- Ta1 V5 W6 (Immm): r2SCAN meta-GGA energy above the convex hull 54 meV/atom, cohesive energy per atom 6.65 eV per atom, total DOS at the Fermi energy 0.82 per eV per atom, bare electronic specific heat coefficient γ 23.0 mJ/(mol K²), density 14.35 g/cm^3, formation energy with SOC -0.048 eV per atom
- Al2 Cu2 Sc1 (I4/mmm): r2SCAN meta-GGA energy above the convex hull 91 meV/atom, cohesive energy per atom 4.15 eV per atom, total DOS at the Fermi energy 0.47 per eV per atom, bare electronic specific heat coefficient γ 5.60 mJ/(mol K²), density 4.72 g/cm^3